Q: What does r²SCAN + SOC give for manganese platinum oxide (Mn3PtO8) [R-3m, rhombohedral]?
A: The spin magnetization is 0.81 T.

Q: What does r²SCAN + SOC give for MnRh3Pt12 intermetallic [P4/mmm, tetragonal]?
A: The spin magnetization is 0.10 T.

Q: What does r²SCAN + SOC give for manganese palladium platinum arsenide (MnPd4PtAs) [P4/mmm, tetragonal]?
A: The spin magnetization is 0.49 T.

Task: estimate the r²SCAN + SOC result for Nb2FeRh9 [P4/mmm].
Answer: spin magnetization 0.27 T